Computed values

B2 AlPd | r2SCAN+rVV10 | unit cell volume 28.22 Å³ | number of formula units Z 1
GaP | GFN1-xTB (tight binding) | unit-cell volume (Z = 4) 180.3 Å³
PtZnH6 (R-3) | r2SCAN meta-GGA | unit cell volume (hexagonal axes) 205.0 Å³ | number of atoms in the cell 24
Ca2BCN (Cm) | r2SCAN meta-GGA | unit cell volume (10 atoms) 144.0 Å³
Bi2LaTe2F2 (R-3m) | r2SCAN+rVV10 | volume of the unit cell (hexagonal axes, Z = 6) 1110 Å³ | volume per atom 26.43 Å³
Fe2MnGe3 (Cmmm) | r2SCAN meta-GGA | conventional cell volume 176.6 Å³ | number of atoms in the cell 12
MoFe3Li2O6 (Cm) | r2SCAN+U | cell volume V (24 atoms) 233.5 Å³ | volume per atom 9.730 Å³
Rh2ZrGa (I4/mmm) | r2SCAN meta-GGA | conventional cell volume (Z = 2) 124.2 Å³
NbWC2 (Pmm2) | r2SCAN+rVV10 | unit cell volume (4 atoms) 43.67 Å³
Ca2Ga2O5 (Ima2) | r2SCAN meta-GGA | volume of the conventional unit cell 434.5 Å³ | number of formula units Z 4
SrH2Te2O8 (P21/c) | r2SCAN meta-GGA | unit cell volume 634.4 Å³ | number of atoms in the cell 52 | volume per atom 12.20 Å³
InPtRhTi (I-4m2) | r2SCAN meta-GGA | volume of the unit cell (Z = 2) 126.8 Å³
Ru4CeAs12 (Im-3) | r2SCAN meta-GGA | volume of the unit cell 620.5 Å³ | number of atoms in the cell 34
Cu4Mg2Y (I4/mmm) | r2SCAN meta-GGA | cell volume V 228.3 Å³ | number of atoms in the cell 14 | volume per atom 16.31 Å³
kagome SnCo | DFT (PBE) | unit cell volume 102.8 Å³ | number of formula units Z 3
Bi3AgO6 (P2/m) | DFT (PBEsol) | unit cell volume (10 atoms) 150.5 Å³
monoclinic TaBiBa2O6 | BEEF-vdW | conventional cell volume (Z = 2) 325.8 Å³
YSc4N5 (I4/m) | r2SCAN meta-GGA | unit cell volume 242.8 Å³ | number of atoms in the cell 20
WS3 (P4/nmm) | AM05 (remark: doubtful: it relaxed to a cell whose proportions differ from the given one's by over 8%) | cell volume 229.6 Å³ | number of atoms in the cell 8 | volume per atom 28.69 Å³
Ga4PAs3 (P-4m2) | r2SCAN-L | conventional cell volume 177.5 Å³ | number of formula units Z 1
Ga4HgAs4S (R3m) | r2SCAN meta-GGA | unit-cell volume (hexagonal axes, 30 atoms) 698.7 Å³ | volume per atom 23.29 Å³
NbAlBr8 (Cmcm) | r2SCAN+D4 | volume of the conventional unit cell 1309 Å³ | number of formula units Z 4
Th2Ge (I4/mcm) | DFT (PBEsol) | unit-cell volume 320.7 Å³ | number of formula units Z 4
Sc3Ni2PdSn3 (P-62m) | r2SCAN meta-GGA | unit cell volume 164.9 Å³ | number of formula units Z 1
Sn2Ge3Si7 (Cm) | DFT (PBE) | unit cell volume (24 atoms) 565.2 Å³
MoLaGeN (P4/nmm) | DFT (PBEsol) | unit cell volume 137.8 Å³ | number of atoms in the cell 8
ZrK2ClI3Br2 (Cm) | DFT-LDA | unit cell volume 594.9 Å³ | number of formula units Z 2
ScO2 (P42/mnm) | r2SCAN meta-GGA | cell volume (6 atoms) 75.71 Å³ | volume per atom 12.62 Å³
Fe2Co4Si3Ge (Pmm2) | MACE-MPA-0 (machine-learned potential) | cell volume 120.9 Å³ | number of atoms in the cell 10 | volume per atom 12.09 Å³
InAg6Mg2 (P42/mnm) | DFT (PBEsol) | cell volume V 315.4 Å³ | number of atoms in the cell 18
InAu2PdCu (P3m1) | DFT (PBEsol) | unit-cell volume 88.37 Å³ | number of formula units Z 1
WLaO4 (C2/c) | r2SCAN meta-GGA | volume of the conventional unit cell 327.2 Å³ | number of formula units Z 4